Computed values

Task: estimate the GGA-PBEsol result for Li2AgBiF6 (R3).
Answer: theoretical min. direct gap 3.446 eV

Q: What does HSE give for Rb3Cu2HgCl9 (rubidium copper mercury chloride) (P-3m1, #164)?
A: The max. abs. magnetic moment per Cu atom (within atomic spheres) is 0.67 μB.

Q: What does r²SCAN give for A15 Mo3Sn (Pm-3n)?
A: The ρ is 10.22 g/cc, the energy above the lowest-energy combination of other phases is 55 meV per atom, the crystal binding energy relative to isolated atoms is 4.98 eV per atom and the total DOS at the Fermi energy is 0.55 per eV per atom.

Q: What does r2SCAN+SOC give for elpasolite F6K2NaSc?
A: The spin splitting of the valence band is 0.00 meV, the spin-splitting parameter α of the valence band is 0.00 eV Å, the SOC-induced conduction-band spin splitting is 0.00 meV and the SOC-induced spin-splitting parameter α (conduction band) is 0.00 eV Å.

Q: What does PBE0 give for carbon at the oxygen position paired with chlorine at the oxygen position in monoclinic zirconia (remark: a level of C_O–Cl_O may be missing)?
A: The metastable (+4/+5) transition level above the valence band is 2.83 eV.

Task: estimate the r2SCAN+rVV10 result for the neutral strontium vacancy in SrLa2HfO6 (strontium lanthanum hafnium oxide) (R3, #146) (calculated in a cell of 40 atoms).
Answer: net magnetic moment of the simulation cell (spin only) 2 μB and maximum local spin moment 0.298 μB

Task: estimate the HSE result for neutral antisite iron on the vanadium sublattice (site 2 of 3) in intermetallic V6MoFe (P4/mmm, #123) (vs. pure elements, 32 atoms/cell) (remark: doubtful: it includes the strain energy of another functional's geometry).
Answer: formation enthalpy 0.49 eV

Task: estimate the r2SCAN+SOC result for mobile holes (h⁺) in KTmS2 (potassium thulium sulfide) (R-3m, #166).
Answer: thermopower S with 1e+18 carriers/cm³ at 600 K 631 uV/K, thermopower S with 1e+19 carriers/cm³ at 600 K 434 uV/K, thermopower S with 1e+20 carriers/cm³ at 600 K 248 uV/K and thermopower S with 1e+21 carriers/cm³ at 600 K 98 uV/K

Q: What does r2SCAN+rVV10 with HSE06 band edges give for nitrogen at the sulfur position in beta-gallium(II) sulfide (P63/mmc, #194) (in the growth regime where the defect forms most readily)?
A: The formation energy with the Fermi level at midgap is 1.56 eV.

Q: What does r²SCAN give for intermetallic MgZrPd2Al2 (P-3m1, #164)?
A: The mean net atomic charge of Mg from Bader analysis is 1.59 e, the mean net atomic charge of Zr from Bader analysis is 1.45 e, the mean net atomic charge of Pd from Bader analysis is -2.59 e and the mean net atomic charge of Al from Bader analysis is 1.07 e.

Q: What does the study of adsorption in HSE06 (starting from r2SCAN's structures) give for the (100) surface of Fe2Ge3O8 (C2/m, #12)?
A: The HSE06 adsorption energy of CO is -0.64 eV, the HSE06 adsorption energy of H2O is -0.68 eV and the adsorption energy of CO relative to that of H2O at the HSE06 level is 0.04 eV.

Q: What does r2SCAN+rVV10 with HSE06 band edges give for a film of orthorhombic SrCO3(001) on tetragonal Ba2PbO4(112)?
A: The valence-band edge of SrCO3 above that of Ba2PbO4 is -0.92 eV and the conduction-band edge of SrCO3 above that of Ba2PbO4 is 3.08 eV.

Task: estimate the r²SCAN result for HgGa2PbBr4 (mercury gallium lead bromide) (C2/m, #12).
Answer: atomic volume 31.2 Å3/atom

Task: estimate the r2SCAN+rVV10 result for tetragonal MgGeAs2(001) grown on tetragonal CuAlTe2(001), coincidence cell 2.
Answer: separation work 1.97 J/m2 and minimum film–substrate interatomic distance 2.36 Å

Q: What does r²SCAN give for Ag3RhF8 (silver rhodium fluoride) (C222, #21)?
A: The ΔHf is -1.45 eV per atom.

Task: estimate the r²SCAN result for BLaS3 (C2/m, #12).
Answer: energy above the hull (EAH) 101 meV per atom, crystal binding energy relative to isolated atoms 5.25 eV per atom and ρ 4.15 g/cc